DFT results

F6PbRbRh (F-43m) by G0W0+BSE => energy of the lowest optically active exciton 3.261 eV
In2MgSc (P4/mmm) by r2SCAN => average interband ε₂ between 800 and 2500 nm 23
Ir2O7Sc2 (Fd-3m) by r2SCAN => ⟨μ_spin(Ir)⟩ including induced moments 0.99 μ_B
Ag3SSe3V (R3m), S on the Se site (S_Se), in the growth that favours it most by r²SCAN+rVV10 with HSE06 band edges => formation energy (charge 0, Fermi level at VBM) 0.26 eV
Ba3CaO9Ru2 (P-3m1) by r2SCAN => thermal expansion coefficient along the a axis at 300 K 10.3 ppm/K, axial thermal expansivity (1/b)(db/dT) at 300 K 10.3 ppm/K, lattice thermal expansion coefficient (1/c)(dc/dT) at 300 K 10.3 ppm/K
Hf3N (P6_322) by r2SCAN => bulk modulus 163 GPa
brannerite-type magnesium metavanadate by r2SCAN => magnesium electric field gradient (Vzz) -1.88 ×10²¹ V/m², Mg quadrupolar asymmetry parameter ηQ 0.78, absolute value of the nuclear quadrupole coupling constant of magnesium 9.04 MHz, max. NQR freq. (Mg) 2.48 MHz, vanadium electric field gradient (Vzz) 5.59 ×10²¹ V/m², V quadrupolar asymmetry parameter ηQ 0.34
ZrO glass (atomic ratio Zr:O = 33.3:66.7), vacant O site (Va_O), mean over sites by r2SCAN (remark: the same calculation in HSE06 failed its lab check; a learned potential made the glass) => E(2+/+) - E_VBM 3.38 eV, E(-/2-) - E_VBM 3.97 eV, E(+/-) - E_VBM 3.67 eV